Calculated properties

With HSE06, we obtain for interstitial C in amorphous Si4O5N2 (remark: this method missed its lab check in oxides; a learned potential made the glass; HSE06 spreads holes too much in silica) a σ[ε_vert(+2→+1) − E_VBM] over sites of 0.20 eV, a σ[ε_vert(+1→0) − E_VBM] over sites of 1.25 eV, a σ[ε_vert(0→+1) − E_VBM] over sites of 0.52 eV, a σ[ε_vert(0→-1) − E_VBM] over sites of 0.38 eV, a σ[ε_vert(-1→0) − E_VBM] over sites of 1.10 eV and a σ[ε_vert(-2→-1) − E_VBM] over sites of 0.85 eV.
Calculations on a P atom occupying an O site (P_O) in glassy Al2O3 with HSE06 (remark: this method missed its lab check; a learned potential made the glass) yield a σ[ε_vert(0→+1) − E_VBM] over sites of 0.16 eV, a σ[ε_vert(0→-1) − E_VBM] over sites of 0.20 eV and a σ[ε_vert(-1→0) − E_VBM] over sites of 0.32 eV.
Calculations on Cl at an interstitial site (Cl_i) in glassy SrTiO3 with HSE06 (remark: this method missed its lab check; a learned potential made the glass) yield a σ[ε_vert(0→-1) − E_VBM] over sites of 0.23 eV.
With HSE06, we obtain for a Se atom occupying an In site (Se_In) in glassy In2O3 (remark: this method missed its lab check; a learned potential made the glass) a σ[ε_vert(+2→+1) − E_VBM] over sites of 0.14 eV and a σ[ε_vert(0→+1) − E_VBM] over sites of 0.43 eV.
With HSE06, we obtain for Ca at an interstitial site (Ca_i) in glassy Al2HfO5 (remark: this method missed its lab check; a learned potential made the glass; only 2 of 6 sites gave a value) a σ[ε_vert(0→+1) − E_VBM] over sites of 0.60 eV.
With HSE06, we obtain for a S atom occupying a Hf site (S_Hf) in glassy HfO2 (remark: this method missed its lab check; a learned potential made the glass; often inside a band) a σ[ε_vert(+1→+2) − E_VBM] over sites of 0.21 eV.
Calculations on Fe on Si's site in amorphous Na2Si2O5 with HSE06 (remark: this method missed its lab check; a learned potential made the glass; HSE06 spreads holes too much in silica; only 3 of 6 sites gave a value; often inside a band) yield a σ[ε_vert(0→+1) − E_VBM] over sites of 0.16 eV.
Calculations on Ge on Si's site in amorphous HfSiO4 with HSE06 (remark: this method missed its lab check; a learned potential made the glass) yield a σ[ε_vert(-1→0) − E_VBM] over sites of 0.63 eV and a σ[ε_vert(-2→-1) − E_VBM] over sites of 0.25 eV.
Calculations on Pt on Si's site in amorphous Si2N2O with HSE06 (remark: this method missed its lab check in oxides; a learned potential made the glass; only 3 of 6 sites gave a value) yield a σ[ε_vert(+1→0) − E_VBM] over sites of 1.00 eV.
Calculations on a Ta atom occupying a Hf site (Ta_Hf) in glassy Hf2Si2N2O5 with HSE06 (remark: this method missed its lab check in oxides; a learned potential made the glass) yield a σ[ε_vert(+1→0) − E_VBM] over sites of 0.25 eV, a σ[ε_vert(0→+1) − E_VBM] over sites of 0.40 eV and a σ[ε_vert(-1→0) − E_VBM] over sites of 0.90 eV.
With HSE06, we obtain for Rh on Ti's site in amorphous TiO2 (remark: this method missed its lab check; a learned potential made the glass) a σ[ε_vert(+1→0) − E_VBM] over sites of 0.37 eV, a σ[ε_vert(0→+1) − E_VBM] over sites of 0.12 eV, a σ[ε_vert(0→-1) − E_VBM] over sites of 0.24 eV, a σ[ε_vert(-1→0) − E_VBM] over sites of 0.17 eV, a σ[ε_vert(-2→-1) − E_VBM] over sites of 0.21 eV and a σ[ε_vert(-3→-2) − E_VBM] over sites of 0.57 eV.
Calculations on a Mg atom occupying a La site (Mg_La) in glassy La2O3 with HSE06 (remark: this method missed its lab check; a learned potential made the glass) yield a σ[ε_vert(0→-1) − E_VBM] over sites of 0.38 eV.